Calculated properties

According to Boltzmann equation in r2SCAN, orthorhombic Li<sub>2</sub>GeS<sub>3</sub> (Imm2) (temperature: 300) has a κ<sub>l</sub>,avg (300 K, phonon BTE, r2SCAN) of 12.17 W/m-K.

According to Boltzmann equation in r2SCAN+rVV10, Y2MgCBr4 (R-3m) (temperature: 300) has a κ<sub>l</sub>,avg (300 K, phonon BTE, r2SCAN) of 5.15 W/m-K, a smallest eigenvalue of the κ<sub>L</sub> tensor at 300 K (r2SCAN-BTE) of 0.53 W/m-K, a mean relative phonon linewidth at 300 K (dispersion-corrected r2SCAN) of 2.1 % and an off-diagonal fraction κ<sub>OD</sub>/κ<sub>L</sub> at 300 K (BTE, r2SCAN) of 2 %.

At the Boltzmann equation in r2SCAN level, orthorhombic BeCO<sub>3</sub> (Ama2) (temperature: 300) shows a κ<sub>l</sub>,avg (300 K, phonon BTE, r2SCAN) of 4.44 W/m-K.

At the Boltzmann equation in r2SCAN level, rhombohedral SmOF (R-3m) (temperature: 300) shows a κ<sub>l</sub>,avg (300 K, phonon BTE, r2SCAN) of 7.59 W/m-K, a lattice thermal conductivity along the least conductive direction at 300 K (r2SCAN) of 5.58 W/m-K, a ratio of the largest to the smallest principal lattice thermal conductivity at 300 K calculated with r2SCAN of 1.5, a mean fractional phonon linewidth ⟨Γ/ω⟩ at T = 300 K from r²SCAN of 2.3 % and an off-diagonal fraction κ<sub>OD</sub>/κ<sub>L</sub> at 300 K (BTE, r2SCAN) of 3 %.

According to Boltzmann equation in r2SCAN+rVV10, trigonal UO<sub>3</sub> (P-3m1) (temperature: 300) has a κ<sub>l</sub>,avg (300 K, phonon BTE, r2SCAN) of 5.32 W/m-K.

According to Boltzmann equation in r2SCAN, β-Al<sub>2</sub>TiO<sub>5</sub> (temperature: 300, grain: 20) has a κ<sub>l</sub>,avg (300 K, phonon BTE, r2SCAN) of 12.52 W/m-K, a smallest eigenvalue of the κ<sub>L</sub> tensor at 300 K (r2SCAN-BTE) of 11.15 W/m-K, a κ<sub>ph</sub> anisotropy ratio (max/min, 300 K, r2SCAN-BTE) of 1.19, a mean fractional phonon linewidth at T = 300 K from r²SCAN Boltzmann transport calculations of 2.4 %, an off-diagonal fraction κ<sub>OD</sub>/κ<sub>L</sub> at 300 K (BTE, r2SCAN) of 7 % and a r2SCAN κ<sub>ph</sub> at 300 K for a crystallite size of 20 nm of 4.6 W/m-K. In experiments on it, the thermal conductivity is 2 W/(m K) (tialite, ceramic, sintered at 1500 C, density only 2.9-3.0 g/cm3).

According to Boltzmann equation in r2SCAN+rVV10, orthorhombic TaOBr<sub>2</sub> (Pmmn) (temperature: 300) has a κ<sub>l</sub>,avg (300 K, phonon BTE, r2SCAN) of 8.04 W/m-K, a smallest eigenvalue of the κ<sub>L</sub> tensor at 300 K (r2SCAN-BTE) of 0.64 W/m-K, a r2SCAN+rVV10 anisotropy ratio (max/min) of the lattice thermal conductivity at 300 K of 20.0, a mean relative phonon linewidth at 300 K (dispersion-corrected r2SCAN) of 1.6 % and an off-diagonal fraction κ<sub>OD</sub>/κ<sub>L</sub> at 300 K (BTE, r2SCAN) of 3 %.